Simulation summary

ZrLi2Br6 in Fddd | r2SCAN | volume of the unit cell (72 atoms): 2038 Å³
A7 antimony | r2SCAN+rVV10 | volume of the unit cell (hexagonal axes, 6 atoms): 184.0 Å³
Na8SeS3 in Pm-3m | AM05 | volume of the unit cell: 291.8 Å³ | number of formula units Z: 1
Al2Ga4P5As in Cm | PET-MAD-S 1.6 (machine-learned potential) | volume of the unit cell (Z = 2): 498.1 Å³
Nb2WMo in Cmm2 | rev-vdW-DF2 | volume of the unit cell: 133.5 Å³ | number of formula units Z: 2
fct PtCo | r2SCAN+rVV10 | volume of the unit cell: 26.40 Å³ | number of atoms in the cell: 2
AuSF in C2/m | HSE06+D3(BJ) | volume of the unit cell: 213.4 Å³ | number of atoms in the cell: 12 | volume per atom: 17.78 Å³
Li4BN2Cl in P4/mmm | PET-OMAD-S (machine-learned potential) | volume of the unit cell (Z = 1): 134.2 Å³ | volume per atom: 16.77 Å³